At the PBEsol level, Mo$_{2}$Y$_{5}$Se$_{12}$ [C2/m] shows an enthalpy of formation of -1.29 eV per atom.
According to r²SCAN, Ni$_{6}$MnV [P4/mmm] has an average atomic basin volume of vanadium from Bader analysis of 9.0 Å3, an average atomic basin volume of manganese from Bader analysis of 10.2 Å3 and an average atomic basin volume of nickel from Bader analysis of 11.5 Å3.
According to r²SCAN+rVV10, 3R-WS2 [R3m] (at 600 K) has a κ$_{ph}$ ∥ a of 91 W/(m·K), a phonon thermal conductivity along b of 91 W/(m·K) and a lattice thermal conductivity along the c axis of 1.5 W/(m·K).
According to r²SCAN, Ti3Si2O [C2/m] has a V/N of 13.8 Å3/atom.